DFT results

Y4NiPd3 (Pmm2) / r2SCAN / interband ε2 (3 eV): 9.6 / interband ε2 (5 eV): 6.5
CoAu₃Al₆ (P3m1, no. 156) / r2SCAN / interband ε2 (0.5 eV): 22 / interband ε2 (0.75 eV): 19 / interband ε2 (1 eV): 25 / interband ε2 (1.25 eV): 21 / interband ε2 (1.5 eV): 19 / interband ε2 (2 eV): 24
Au₇Sb (C2/m, no. 12) / r2SCAN / interband ε2 (0.5 eV): 80 / interband ε2 (0.75 eV): 69 / interband ε2 (1 eV): 58 / interband ε2 (1.25 eV): 35 / interband ε2 (1.5 eV): 25 / interband ε2 (2 eV): 16
La2Pt4Al3Si (P-4m2) / r2SCAN / interband ε2 (0.5 eV): 68 / interband ε2 (0.75 eV): 51 / interband ε2 (1 eV): 35 / interband ε2 (1.25 eV): 29 / interband ε2 (1.5 eV): 20 / interband ε2 (2 eV): 11